DFT results

Li$_2$YbIn (space group Fm$\bar{3}$m, No. 225)
functional: PBE
density: 5.83 g cm⁻³
formation energy with respect to competing phases: 22 meV atom⁻¹
crystal binding energy relative to isolated atoms: 2.06 eV/atom
DOS(E$_F$): 1.25 per eV per atom

CaRh$_2$ (space group Fd$\bar{3}$m, No. 227)
functional: r2SCAN+rVV10
density: 7.83 g cm⁻³
crystal binding energy relative to isolated atoms: 5.04 eV/atom
DOS(E$_F$): 1.124 per eV per atom